Simulation summary

Im-3m Nb(100) on Pnma Cs2S(001), fit 4; r2SCAN+rVV10 with HSE06 band edges (remark: this method failed a lab check: a barrier's change between two metals on one substrate); Schottky barrier height for electrons 0.575 eV; Schottky barrier height for holes 2.64 eV
R$\bar{3}$m Bi$_4$Se$_3$(0001)/P4$_2$/mnm GeO$_2$(100) stack; r2SCAN+rVV10 with HSE06 band edges (remark: this method failed a lab check: a barrier's change between two metals on one substrate); Schottky barrier height for electrons -0.109 eV; Schottky barrier height for holes 3.86 eV
interface between Pt(001) and corundum-type Ga$_2$O$_3$(01$\bar{1}$2); r2SCAN+rVV10 with HSE06 band edges; Schottky barrier height for electrons 1.82 eV; vs experiment: Pt on Ga2O3 (β): Schottky barrier for electrons 1.59 eV (single crystal, (010) face, 300 K, C-V)
Im$\bar{3}$m Mo(111)/R$\bar{3}$m B(10$\bar{1}$1) stack, coincidence cell 2; r2SCAN+rVV10 with HSE06 band edges (remark: this method failed a lab check: a barrier's change between two metals on one substrate); Schottky barrier height for electrons 1.06 eV; Schottky barrier height for holes 0.992 eV
Fd$\bar{3}$m ScNi$_2$(100)/P4$_2$/mnm ZnF$_2$(100) stack; r2SCAN+rVV10 with HSE06 band edges (remark: this method failed a lab check: a barrier's change between two metals on one substrate); Schottky barrier height for electrons 0.540 eV; Schottky barrier height for holes 5.61 eV
interface between CoAl(110) and LaAlO$_3$(11$\bar{2}$0); r2SCAN+rVV10 with HSE06 band edges; Schottky barrier height for electrons 1.57 eV
Ir/InGaAs$_2$(110) stack; r2SCAN with HSE06 band edges (remark: this method failed a lab check: a barrier's change between two contacts on one III–V crystal; this method failed a lab check: a barrier's change between two nitrides or other such compounds on Si or Ge); Schottky barrier height for electrons -0.197 eV; Schottky barrier height for holes 0.716 eV
Au$_3$Cu/4H-SiC(000$\bar{1}$) stack; r2SCAN with HSE06 band edges (remark: this method failed its lab check); Schottky barrier height for electrons 1.51 eV; Schottky barrier height for holes 1.63 eV
P6$_3$/mmc Lu(10$\bar{1}$0)/Cmc2$_1$ Y$_3$GaO$_6$(110) stack; r2SCAN+rVV10 with HSE06 band edges (remark: this method failed a lab check: a barrier's change between two metals on one substrate); Schottky barrier height for electrons 1.02 eV; Schottky barrier height for holes 4.42 eV
P4$_2$/mnm IrO$_2$(100)/Pm$\bar{3}$m SrTiO$_3$(110) stack; r2SCAN+rVV10 with HSE06 band edges (remark: this method failed a lab check: a barrier's change between two metals on one substrate); Schottky barrier height for electrons 1.01 eV; Schottky barrier height for holes 2.33 eV
P4/mmm FePt(001) on Pm-3m ScF3(100); r2SCAN+rVV10 with HSE06 band edges (remark: this method failed a lab check: a barrier's change between two metals on one substrate); Schottky barrier height for electrons 2.08 eV; Schottky barrier height for holes 6.71 eV
YGa$_2$/diamond(001) stack; r2SCAN with HSE06 band edges (remark: this method failed its lab check); Schottky barrier height for electrons 3.99 eV; Schottky barrier height for holes 1.31 eV